Ni3Co3S8 (space group R-3m); DFT-r2SCAN; ΔHf: -0.49 eV per atom
Heusler GaNi2V; optB86b-vdW; ΔHf: -0.29 eV per atom
CuS7SiTb3 (space group #173); DFT-r2SCAN; ΔHf: -1.79 eV per atom
Cd5OS4 (space group #119); DFT-PBEsol; ΔHf: -0.67 eV per atom
CsKTl2Cl4 (space group P2/m); r²SCAN+rVV10; ΔHf: -1.72 eV per atom
Sc2Ru5B4 (scandium ruthenium boride) (space group #55); DFT-r2SCAN; ΔHf: -0.68 eV per atom
aluminium orthovanadate (AlVO4) (space group #63); WC (remark: doubtful: it includes the strain energy of another functional's geometry); ΔHf: -2.65 eV per atom
spinel ZnGa2O4 (space group Fd-3m); SCAN; ΔHf: -1.98 eV per atom
η-carbide CMo6Ni6; DFT-r2SCAN; ΔHf: -0.08 eV per atom
Sr2Pt3Al5 (space group Ibam); DFT-r2SCAN; ΔHf: -0.90 eV per atom
AuCuLiPSe4 (space group #82); DFT-HSE06; ΔHf: -0.38 eV per atom
BIr3Sb (space group #5); r²SCAN+rVV10; ΔHf: -0.16 eV per atom
ScZr3C4 (scandium zirconium carbide) (space group #13); DFT-r2SCAN; ΔHf: -0.85 eV per atom
Ag2GeHgTe4 (space group #82); r²SCAN+rVV10; ΔHf: -0.09 eV per atom
ScHfRhCu intermetallic (space group #216); DFT-r2SCAN; ΔHf: -0.58 eV per atom
Mg5Au3 intermetallic (space group #65); LAK (remark: doubtful: it includes the strain energy of another functional's geometry); ΔHf: -0.45 eV per atom
Mg4InGa (space group C2/m); DFT-r2SCAN; ΔHf: -0.09 eV per atom
Cs2Mg3Te4 (space group Ibam); DFT-r2SCAN; ΔHf: -1.24 eV per atom
η-Cu2In; DFT-r2SCAN; ΔHf: 0.06 eV per atom [expt.: formation enthalpy = -24 kJ/mol (η)]
BrLiSZn (space group #156); DFT-PBEsol; ΔHf: -1.17 eV per atom
Nb2V3Si (niobium vanadium silicide) (space group #194); DFT-r2SCAN; ΔHf: -0.36 eV per atom
Pd5GaAl2 intermetallic (space group #55); DFT-r2SCAN; ΔHf: -0.78 eV per atom
AgLi15Mg9Pd11Sn12 (space group #156); r²SCAN+rVV10; ΔHf: -0.58 eV per atom
Cs2AgAu intermetallic (space group #141); DFT-r2SCAN; ΔHf: -0.07 eV per atom
CuGe3NiO8 (space group #8); DFT-r2SCAN; ΔHf: -1.49 eV per atom
MoGa3 intermetallic (space group #12); DFT-r2SCAN; ΔHf: -0.14 eV per atom
BiFeO6PbTi (space group #44); r²SCAN+U; ΔHf: -2.03 eV per atom
TiPd6Al intermetallic (space group #123); DFT-r2SCAN; ΔHf: -0.66 eV per atom
SiBAsO6 (space group P212121); r²SCAN+rVV10; ΔHf: -2.22 eV per atom
CrSnSe2 (space group R-3m); DFT-r2SCAN; ΔHf: -0.55 eV per atom
Ta2PdPtGe2 (tantalum palladium platinum germanide) (space group #26); DFT-PBEsol; ΔHf: -0.47 eV per atom
As2GeS6Tl2 (space group #147); r²SCAN+rVV10; ΔHf: -0.33 eV per atom